Computed values

With r2SCAN+rVV10, we obtain for In₆Se₃S₂ (space group R3̄m, No. 166) (at a temperature of 300 K) a frequency below which phonons contribute 50% of κL of 39 cm⁻¹ and a frequency below which phonons contribute 90% of κL of 105 cm⁻¹. With r²SCAN, we obtain for spinel zinc thioaluminate (at a temperature of 600 K) a frequency below which phonons contribute 50% of κL of 63 cm⁻¹ and a frequency below which phonons contribute 90% of κL of 191 cm⁻¹. Calculations on ordered CuIn₀.₅Al₀.₅Se₀.₅S₁.₅ (space group P1, No. 1) (at a temperature of 300 K) with r²SCAN yield a frequency below which phonons contribute 50% of κL of 33 cm⁻¹ and a frequency below which phonons contribute 90% of κL of 57 cm⁻¹. Calculations on K₂PtS₂ (space group Immm, No. 71) (at a temperature of 600 K) with r²SCAN yield a frequency below which phonons contribute 50% of κL of 58 cm⁻¹ and a frequency below which phonons contribute 90% of κL of 130 cm⁻¹. Calculations on ordered Hf₀.₅Zr₀.₅O₂ (space group P2₁/c, No. 14) (at a temperature of 600 K) with r²SCAN yield a frequency below which phonons contribute 50% of κL of 77 cm⁻¹ and a frequency below which phonons contribute 90% of κL of 264 cm⁻¹. With r²SCAN, we obtain for wurtzite AlP (space group P63mc) (at 300 K) a frequency below which phonons contribute 50% of κL of 107 cm⁻¹ and a frequency below which phonons contribute 90% of κL of 200 cm⁻¹. With r²SCAN, we obtain for ErAl3(BO3)4 (space group R32) (at 300 K) a frequency below which phonons contribute 50% of κL of 113 cm⁻¹ and a frequency below which phonons contribute 90% of κL of 305 cm⁻¹. With r2SCAN+U, we obtain for cobalt metaphosphate (space group C2/c, No. 15) (at a temperature of 300 K) a frequency below which phonons contribute 50% of κL of 86 cm⁻¹ and a frequency below which phonons contribute 90% of κL of 327 cm⁻¹. With r2SCAN+rVV10, we obtain for Ba₂ScAlSe₅ (space group Cmc2₁, No. 36) (at a temperature of 600 K) a frequency below which phonons contribute 50% of κL of 38 cm⁻¹ and a frequency below which phonons contribute 90% of κL of 121 cm⁻¹. With r²SCAN, we obtain for half-Heusler HfPdSn (at a temperature of 300 K) a frequency below which phonons contribute 50% of κL of 63 cm⁻¹ and a frequency below which phonons contribute 90% of κL of 135 cm⁻¹. Calculations on Zn₂AlO₂N (space group Cmc2₁, No. 36) (at a temperature of 600 K) with r²SCAN yield a frequency below which phonons contribute 50% of κL of 68 cm⁻¹ and a frequency below which phonons contribute 90% of κL of 133 cm⁻¹. Calculations on platinum(II) sulfide (space group P4₂/m, No. 84) (at a temperature of 300 K) with r²SCAN yield a frequency below which phonons contribute 50% of κL of 62 cm⁻¹ and a frequency below which phonons contribute 90% of κL of 128 cm⁻¹. With r²SCAN, we obtain for Ca₄Bi₂O₉ (space group P3̄c1, No. 165) (at a temperature of 300 K) a frequency below which phonons contribute 50% of κL of 52 cm⁻¹ and a frequency below which phonons contribute 90% of κL of 146 cm⁻¹. With r2SCAN+rVV10, we obtain for AgInGeS4 (space group I-4) (at 300 K) a frequency below which phonons contribute 50% of κL of 27 cm⁻¹ and a frequency below which phonons contribute 90% of κL of 75 cm⁻¹. Calculations on Mg₂Te₂O₇ (space group Cm, No. 8) (at a temperature of 600 K) with r²SCAN yield a frequency below which phonons contribute 50% of κL of 58 cm⁻¹ and a frequency below which phonons contribute 90% of κL of 321 cm⁻¹. With r2SCAN+rVV10, we obtain for CsSnSe2S (space group P-1) (at 300 K) a frequency below which phonons contribute 50% of κL of 24 cm⁻¹ and a frequency below which phonons contribute 90% of κL of 98 cm⁻¹. With r2SCAN+rVV10, we obtain for NaBa₃TaS₆ (space group R3̄c, No. 167) (at a temperature of 600 K) a frequency below which phonons contribute 50% of κL of 34 cm⁻¹ and a frequency below which phonons contribute 90% of κL of 93 cm⁻¹. With r2SCAN+U, we obtain for VSiO₃ (space group C2/c, No. 15) (at a temperature of 600 K) a frequency below which phonons contribute 50% of κL of 96 cm⁻¹ and a frequency below which phonons contribute 90% of κL of 248 cm⁻¹. With r²SCAN, we obtain for LaRhTeO₆ (space group P3̄1c, No. 163) (at a temperature of 600 K) a frequency below which phonons contribute 50% of κL of 74 cm⁻¹ and a frequency below which phonons contribute 90% of κL of 277 cm⁻¹. Calculations on BaPt2S4 (space group P21/m) (at 600 K) with r²SCAN yield a frequency below which phonons contribute 50% of κL of 40 cm⁻¹ and a frequency below which phonons contribute 90% of κL of 157 cm⁻¹. Calculations on In₂WO₆ (space group P4₂/mnm, No. 136) (at a temperature of 300 K) with r²SCAN yield a frequency below which phonons contribute 50% of κL of 64 cm⁻¹ and a frequency below which phonons contribute 90% of κL of 159 cm⁻¹. With r²SCAN, we obtain for Sm₂TiO₅ (space group Pnma, No. 62) (at a temperature of 600 K) a frequency below which phonons contribute 50% of κL of 49 cm⁻¹ and a frequency below which phonons contribute 90% of κL of 185 cm⁻¹. With r²SCAN, we obtain for CuBSe₂ (space group Pna2₁, No. 33) (at a temperature of 600 K) a frequency below which phonons contribute 50% of κL of 41 cm⁻¹ and a frequency below which phonons contribute 90% of κL of 91 cm⁻¹. With r²SCAN, we obtain for CuMg(SO₄)₂ (space group P2₁/c, No. 14) (at a temperature of 300 K) a frequency below which phonons contribute 50% of κL of 63 cm⁻¹ and a frequency below which phonons contribute 90% of κL of 192 cm⁻¹.